DFT results

monoclinic Mn₅FrSe₈ (space group C2/m); DFT (r2SCAN); field gradient Vzz (Fr): 21.4 ×10²¹ V/m²; field gradient's asymmetry (Fr): 0.25
orthorhombic BaTeS₃ (space group Pnma); r2SCAN+rVV10; field gradient Vzz (Ba): -2.72 ×10²¹ V/m²; field gradient's asymmetry (Ba): 0.02; quadrupole coupling size (Ba): 15.5 MHz; highest NQR line (Ba): 7.75 MHz; field gradient Vzz (Te): -34.9 ×10²¹ V/m²; field gradient's asymmetry (Te): 0.05
orthorhombic Al₂Au₃Cu₃ (space group Pmmm); DFT (r2SCAN); field gradient Vzz (Al): 0.41 ×10²¹ V/m²; field gradient's asymmetry (Al): 0.97; quadrupole coupling size (Al): 1.44 MHz; highest NQR line (Al): 0.383 MHz
N3S4O2F (space group P21/c); r2SCAN+rVV10; field gradient Vzz (F): 23.7 ×10²¹ V/m²; field gradient's asymmetry (F): 0.04
hexagonal NiFe₃Nb₂ (space group P6₃/mmc); DFT (r2SCAN); field gradient Vzz (Nb): 1.62 ×10²¹ V/m²; field gradient's asymmetry (Nb): 0.00; quadrupole coupling size (Nb): 12.6 MHz; highest NQR line (Nb): 2.09 MHz; field gradient Vzz (Fe): -4.02 ×10²¹ V/m²; field gradient's asymmetry (Fe): 0.46
tetragonal AlGa₂Nb (space group I4̄m2); DFT (r2SCAN); field gradient Vzz (Nb): -7.89 ×10²¹ V/m²; field gradient's asymmetry (Nb): 0.00; quadrupole coupling size (Nb): 61.1 MHz; highest NQR line (Nb): 10.2 MHz; field gradient Vzz (Al): -1.17 ×10²¹ V/m²; field gradient's asymmetry (Al): 0.00
triclinic C₆H₁₂BO₄N₂Br (space group P1); r2SCAN+rVV10; field gradient Vzz (B): -1.26 ×10²¹ V/m²; field gradient's asymmetry (B): 0.45; quadrupole coupling size (B): 1.24 MHz; highest NQR line (B): 0.639 MHz; field gradient Vzz (Br): -3.64 ×10²¹ V/m²; field gradient's asymmetry (Br): 0.85
rhombohedral Zn₂Rh₃Ge₂ (space group R3̄m); DFT (r2SCAN); field gradient Vzz (Zn): -3.83 ×10²¹ V/m²; field gradient's asymmetry (Zn): 0.00; quadrupole coupling size (Zn): 11.3 MHz; highest NQR line (Zn): 3.39 MHz; field gradient Vzz (Ge): 11.2 ×10²¹ V/m²; field gradient's asymmetry (Ge): 0.00